First-principles data

Within the study of adsorption in HSE06 (starting from r²SCAN's structures), Ag2Ba2Te3(10-1) surface (space group C2/m) is found to have a CO adsorption energy (HSE06) of -0.15 eV.